{"formula": "Sn3CSi", "sg": "R3m", "xc": "SCAN+rVV10", "density of states N(E) averaged over approximately EF ± 0.2 eV [states/eV per atom]": 0.207}
{"formula": "Ti2Ge (100) surface", "sg": "P4/nmm", "case": "11.0 Å thick film", "xc": "optB88-vdW", "density of states N(E) averaged over approximately EF ± 0.2 eV [states/eV per atom]": 1.288}
{"formula": "MoPAs", "sg": "Cmc21", "case": "(001)-plane biaxial strain: -2.25%, cell clamped out of plane", "xc": "r²SCAN", "density of states N(E) averaged over approximately EF ± 0.2 eV [states/eV per atom]": 0.146, "strain-induced change in total energy [meV atom⁻¹]": 21.69, "average of the two in-plane principal stresses (tension taken as positive) [GPa]": -10.29}
{"formula": "AuCu2Zn", "sg": "P4/mmm", "xc": "MN12-SX", "density of states N(E) averaged over approximately EF ± 0.2 eV [states/eV per atom]": 0.229, "average electron speed at the Fermi level [10⁵ m/s]": 13.03}
{"formula": "CaCuNiGa2", "sg": "I-4m2", "xc": "AM05", "density of states N(E) averaged over approximately EF ± 0.2 eV [states/eV per atom]": 0.529}
{"formula": "CoAgCu (110) surface", "sg": "C2/m", "case": "10.1 Å thick film", "xc": "r²SCAN", "density of states N(E) averaged over approximately EF ± 0.2 eV [states/eV per atom]": 0.469, "spin polarization around the Fermi energy [%]": -42.32, "largest atomic spin magnetic moment [μB]": 2.061}
{"formula": "BaSbAs", "sg": "P21/m", "case": "-1% [001] uniaxial strain", "xc": "PBEsol", "remark": "doubtful", "density of states N(E) averaged over approximately EF ± 0.2 eV [states/eV per atom]": 0.321}
{"formula": "RuZn2Al6", "sg": "P-62m", "xc": "r²SCAN", "density of states N(E) averaged over approximately EF ± 0.2 eV [states/eV per atom]": 0.356}
{"formula": "V5Se2", "sg": "I4/mmm", "xc": "rVV10", "density of states N(E) averaged over approximately EF ± 0.2 eV [states/eV per atom]": 1.016}
{"formula": "Ba4NiP", "sg": "P2/m", "xc": "LDA", "density of states N(E) averaged over approximately EF ± 0.2 eV [states/eV per atom]": 0.584}
{"formula": "ZrNbAs2", "sg": "P63mc", "xc": "optB88-vdW", "density of states N(E) averaged over approximately EF ± 0.2 eV [states/eV per atom]": 0.556}
{"formula": "Cr2Ir", "sg": "Fd-3m", "case": "ε_biax = +1% in the (001) plane", "xc": "r2SCAN+rVV10", "density of states N(E) averaged over approximately EF ± 0.2 eV [states/eV per atom]": 0.693, "strain-induced change in total energy [meV atom⁻¹]": 3.715, "average of the two in-plane principal stresses (tension taken as positive) [GPa]": 4.961}